Calculated properties

* Cu3TiZn (Cmcm): DFT (r2SCAN) electrons per atom (filled shells, Ti 3d) 3.2, band centre from the Fermi level (filled shells, Ti 3d) -2.08 eV, electrons per atom (filled shells, Cu 3d) 9.7, band centre from the Fermi level (filled shells, Cu 3d) -3.53 eV, electrons per atom (filled shells, Zn 3d) 10, band centre from the Fermi level (filled shells, Zn 3d) -7.47 eV
* Ba2AuGa3Al4 (P-4m2): DFT (r2SCAN) electrons per atom (filled shells, Ga 4p) 2.6, band centre from the Fermi level (filled shells, Ga 4p) -2.77 eV, electrons per atom (filled shells, Al 3p) 2.2, band centre from the Fermi level (filled shells, Al 3p) -3.17 eV
* Hf2MoAl (P4/mmm): DFT (r2SCAN) electrons per atom (filled shells, Hf 5d) 3.0, band centre from the Fermi level (filled shells, Hf 5d) -1.81 eV, electrons per atom (filled shells, Mo 4d) 5.4, band centre from the Fermi level (filled shells, Mo 4d) -1.42 eV, electrons per atom (filled shells, Al 3p) 2.4, band centre from the Fermi level (filled shells, Al 3p) -2.39 eV
* CHfNTa (R3m): DFT (r2SCAN) electrons per atom (filled shells, Hf 5d) 2.4, band centre from the Fermi level (filled shells, Hf 5d) -4.56 eV, electrons per atom (filled shells, Ta 5d) 3.3, band centre from the Fermi level (filled shells, Ta 5d) -4.42 eV, electrons per atom (filled shells, C 2p) 3.3, band centre from the Fermi level (filled shells, C 2p) -4.75 eV
* Mo3O8Tl (C2/m): r2SCAN+U electrons per atom (filled shells, O 2p) 4.8, band centre from the valence band top (filled shells, O 2p) -3.76 eV
* B8O (P21/m): DFT (r2SCAN) electrons per atom (filled shells, B 2p) 2.1, band centre from the valence band top (filled shells, B 2p) -4.34 eV, electrons per atom (filled shells, O 2p) 4.7, band centre from the valence band top (filled shells, O 2p) -7.08 eV
* InPd2Sc4Zn (R-3m): DFT (r2SCAN) electrons per atom (filled shells, Sc 3d) 1.8, band centre from the Fermi level (filled shells, Sc 3d) -1.95 eV, electrons per atom (filled shells, Pd 4d) 9.3, band centre from the Fermi level (filled shells, Pd 4d) -3.47 eV, electrons per atom (filled shells, Zn 3d) 9.9, band centre from the Fermi level (filled shells, Zn 3d) -7.41 eV
* Br6MnRb2 (Fm-3m): r2SCAN+U+rVV10 electrons per atom (filled shells, Rb 4p) 6.0, band centre from the valence band top (filled shells, Rb 4p) -9.29 eV, electrons per atom (filled shells, Mn 3d) 5.2, band centre from the valence band top (filled shells, Mn 3d) -4.07 eV, electrons per atom (filled shells, Br 4p) 5.5, band centre from the valence band top (filled shells, Br 4p) -1.65 eV
* Mo2C (R-3m): DFT (r2SCAN) electrons per atom (filled shells, Mo 4d) 5.1, band centre from the Fermi level (filled shells, Mo 4d) -3.13 eV, electrons per atom (filled shells, C 2p) 3.1, band centre from the Fermi level (filled shells, C 2p) -5.43 eV
* C6H10O2S (Pnma): r2SCAN+rVV10 electrons per atom (filled shells, S 3p) 1.8, band centre from the valence band top (filled shells, S 3p) -5.87 eV
* CdO6Pd2Pt (Cmmm): DFT (r2SCAN) electrons per atom (filled shells, Cd 4d) 9.9, band centre from the Fermi level (filled shells, Cd 4d) -7.51 eV, electrons per atom (filled shells, Pd 4d) 8.0, band centre from the Fermi level (filled shells, Pd 4d) -4.43 eV, electrons per atom (filled shells, Pt 5d) 8.1, band centre from the Fermi level (filled shells, Pt 5d) -3.22 eV
* La3Mn4O24Sr5W4 (P1): r2SCAN+U electrons per atom (filled shells, La 5d) 1.2, band centre from the valence band top (filled shells, La 5d) -4.82 eV, electrons per atom (filled shells, La 4f) 0.2, band centre from the valence band top (filled shells, La 4f) -3.78 eV, electrons per atom (filled shells, Mn 3d) 5.2, band centre from the valence band top (filled shells, Mn 3d) -3.19 eV
* Au2YZn3 (C2/m): DFT (r2SCAN) electrons per atom (filled shells, Y 4d) 2.3, band centre from the Fermi level (filled shells, Y 4d) -2.46 eV, electrons per atom (filled shells, Au 5d) 9.7, band centre from the Fermi level (filled shells, Au 5d) -5.10 eV, electrons per atom (filled shells, Zn 3d) 10, band centre from the Fermi level (filled shells, Zn 3d) -7.63 eV
* GePdU (Pnma): DFT (r2SCAN) electrons per atom (filled shells, U 6d) 2.5, band centre from the Fermi level (filled shells, U 6d) -2.93 eV, electrons per atom (filled shells, U 5f) 3.0, band centre from the Fermi level (filled shells, U 5f) -0.64 eV, electrons per atom (filled shells, Pd 4d) 9.1, band centre from the Fermi level (filled shells, Pd 4d) -3.68 eV
* Li4Pa3PuS8 (R-3m): DFT (r2SCAN) electrons per atom (filled shells, S 3p) 4.6, band centre from the valence band top (filled shells, S 3p) -4.11 eV
* AuIn (P63/mmc): DFT (r2SCAN) electrons per atom (filled shells, Au 5d) 9.6, band centre from the Fermi level (filled shells, Au 5d) -4.99 eV, electrons per atom (filled shells, In 5s) 1.4, band centre from the Fermi level (filled shells, In 5s) -5.33 eV, electrons per atom (filled shells, In 5p) 2.0, band centre from the Fermi level (filled shells, In 5p) -3.43 eV
* La2Mo2O7 (I41/a): r2SCAN+U electrons per atom (filled shells, La 5d) 1.1, band centre from the valence band top (filled shells, La 5d) -4.40 eV, electrons per atom (filled shells, La 4f) 0.2, band centre from the valence band top (filled shells, La 4f) -3.35 eV, electrons per atom (filled shells, Mo 4d) 3.7, band centre from the valence band top (filled shells, Mo 4d) -3.84 eV
* AuNa2P (Cmcm): DFT (r2SCAN) electrons per atom (filled shells, Au 5d) 9.7, band centre from the valence band top (filled shells, Au 5d) -4.37 eV, electrons per atom (filled shells, P 3p) 4.4, band centre from the valence band top (filled shells, P 3p) -2.08 eV
* O17P6Sr2 (P21): DFT (r2SCAN) electrons per atom (filled shells, P 3p) 1.2, band centre from the valence band top (filled shells, P 3p) -5.77 eV, electrons per atom (filled shells, O 2p) 5.0, band centre from the valence band top (filled shells, O 2p) -2.79 eV
* Ba8Bi5Te (I-4): r2SCAN+rVV10 electrons per atom (filled shells, Ba 5p) 6.0, band centre from the Fermi level (filled shells, Ba 5p) -13.44 eV, electrons per atom (filled shells, Bi 6s) 1.8, band centre from the Fermi level (filled shells, Bi 6s) -9.33 eV, electrons per atom (filled shells, Bi 6p) 4.8, band centre from the Fermi level (filled shells, Bi 6p) -0.78 eV
* Ba3MnSn2O9 (P-3m1): r2SCAN+U electrons per atom (filled shells, Ba 5p) 5.9, band centre from the valence band top (filled shells, Ba 5p) -10.07 eV, electrons per atom (filled shells, Mn 3d) 4.8, band centre from the valence band top (filled shells, Mn 3d) -3.84 eV, electrons per atom (filled shells, Sn 5s) 0.6, band centre from the valence band top (filled shells, Sn 5s) -6.84 eV
* CoSbY4 (P21/m): DFT (r2SCAN) electrons per atom (filled shells, Sb 5p) 3.9, band centre from the Fermi level (filled shells, Sb 5p) -2.88 eV
* C12H14Cl4N2O2U (P-1): r2SCAN+rVV10 electrons per atom (filled shells, Cl 3p) 5.5, band centre from the valence band top (filled shells, Cl 3p) -0.94 eV
* C13H11N3O2Os (P-1): r2SCAN+rVV10 electrons per atom (filled shells, Os 5d) 6.5, band centre from the valence band top (filled shells, Os 5d) -3.01 eV, electrons per atom (filled shells, C 2p) 2.6, band centre from the valence band top (filled shells, C 2p) -5.64 eV, electrons per atom (filled shells, O 2p) 4.5, band centre from the valence band top (filled shells, O 2p) -6.59 eV